With PBE, we obtain for rutile stannic oxide (space group P42/mnm, tetragonal) a unit cell volume of 74.92 Å³ and a number of formula units Z of 2.
With r2SCAN, we obtain for LiKSO4 (space group I-4, tetragonal) a volume of the unit cell of 220.5 Å³ and a number of formula units Z of 2.
With SevenNet-l3i5 (machine-learned potential), we obtain for Gd2SeTe (space group R-3m, rhombohedral) a unit cell volume (hexagonal axes) of 331.7 Å³ and a number of formula units Z of 3.
Calculations on NaCuS (space group Pnma, orthorhombic) with r²SCAN+rVV10 yield a volume of the unit cell of 260.3 Å³, a number of formula units Z of 4 and a volume per atom of 21.69 Å³.
Calculations on GeAs2S2Te2 (space group Imm2, orthorhombic) with PBEsol yield a volume of the unit cell of 333.6 Å³ and a number of atoms in the cell of 14.
Calculations on FeMoO3(AsO4) (space group R3, rhombohedral) with r2SCAN yield a volume of the unit cell (hexagonal axes) of 492.6 Å³ and a number of formula units Z of 3.
Calculations on Ru2Al3 (space group I4/mmm, tetragonal) with r²SCAN+rVV10 yield a unit-cell volume of 134.4 Å³ and a number of formula units Z of 2.
Calculations on cerium monosilicide (CeSi) (space group Pnma, orthorhombic) with rVV10 yield a unit cell volume (Z = 4) of 191.0 Å³.
With PBE, we obtain for ordered In0.5Ga0.5ScO3 (space group R3, rhombohedral) a cell volume (hexagonal axes, 30 atoms) of 355.2 Å³ and a volume per atom of 11.84 Å³.
With LDA, we obtain for BiAsS3 (space group R3m) a unit cell volume (hexagonal axes, 15 atoms) of 325.5 Å³.
With MACE-MPA-0 (machine-learned potential), we obtain for TaIr3Si2 (space group P4/mmm, tetragonal) a unit-cell volume of 84.04 Å³, a number of atoms in the cell of 6 and a volume per atom of 14.01 Å³.
With r²SCAN+U, we obtain for MnRhZrO5 (space group P-1, triclinic) a cell volume V (Z = 8) of 700.2 Å³.
Calculations on Rb3NaU3Se8 (space group C2/m, monoclinic) with r²SCAN+rVV10 yield a conventional cell volume (Z = 2) of 985.2 Å³.
With r2SCAN, we obtain for La2O2(O2) (space group C2/m, monoclinic) a volume of the unit cell (12 atoms) of 186.1 Å³.
Calculations on ordered Cd0.5Zn0.5Rh (space group Fm-3m, cubic) with HSE06 yield a cell volume V of 238.8 Å³ and a number of atoms in the cell of 16.
Calculations on LaCuPdIn (space group R3m, rhombohedral) with PET-OMat-S (machine-learned potential) yield a volume of the unit cell (hexagonal axes) of 266.2 Å³ and a number of formula units Z of 3.
With r2SCAN, we obtain for BaPd3As (space group P4/nmm, tetragonal) a cell volume of 207.7 Å³ and a number of formula units Z of 2.
With r2SCAN, we obtain for Li3PdHF2 (space group R-3m, rhombohedral) a unit cell volume (hexagonal axes) of 386.4 Å³ and a number of atoms in the cell of 42.
With r²SCAN+rVV10, we obtain for Cs2Pa(O2)F5 (space group P1, triclinic) a cell volume V (Z = 1) of 185.5 Å³.
With PET-OMAD-S (machine-learned potential), we obtain for ordered Hf0.5Ti1.5P (space group I4mm, tetragonal) a unit-cell volume (12 atoms) of 180.3 Å³.
With r²SCAN+rVV10, we obtain for LaPtN (space group I4/mmm, tetragonal) a volume of the unit cell (Z = 8) of 439.0 Å³.
With r2SCAN, we obtain for Mg2GeSiN4 (space group Pmn21, orthorhombic) a cell volume V of 177.8 Å³, a number of formula units Z of 2 and a volume per atom of 11.11 Å³.
Calculations on YNiMnZn (space group R3m) with vdW-DF-C09 yield a volume of the conventional unit cell (hexagonal axes, 12 atoms) of 204.0 Å³.
With PBEsol, we obtain for HfTaN (space group P3m1, trigonal) a unit cell volume of 42.18 Å³ and a number of atoms in the cell of 3.
Calculations on TiTeSe (space group P3m1, trigonal) with r²SCAN+rVV10 yield a unit cell volume of 74.37 Å³ and a number of atoms in the cell of 3.
With r2SCAN, we obtain for ordered CdSe0.5S0.5 (space group Cmmm, orthorhombic) a cell volume V of 456.2 Å³ and a number of atoms in the cell of 16.
Calculations on Ag2SnWS6 (space group R3) with MACE-MPA-0 (machine-learned potential) yield a unit cell volume (hexagonal axes, Z = 3) of 638.5 Å³.
Calculations on TiHfN2 (space group R-3m) with HSE06 yield a unit cell volume (hexagonal axes, 12 atoms) of 125.9 Å³.
With PET-OMat-S (machine-learned potential), we obtain for Fe2NiGa (space group F-43m) a volume of the conventional unit cell (16 atoms) of 189.6 Å³ and a volume per atom of 11.85 Å³.
With r²SCAN+U+rVV10, we obtain for KTl2CrBr6 (space group R-3) a unit cell volume (hexagonal axes, 30 atoms) of 961.5 Å³.
With LDA, we obtain for O1-nickel(IV) oxide (remark: doubtful: it relaxed to a cell whose proportions differ from the given one's by over 8%) a cell volume V of 27.81 Å³, a number of atoms in the cell of 3 and a volume per atom of 9.270 Å³.
With r²SCAN+rVV10, we obtain for Cs3La2TbTe6 (space group C2/m, monoclinic) a conventional cell volume of 997.4 Å³, a number of formula units Z of 2 and a volume per atom of 41.56 Å³.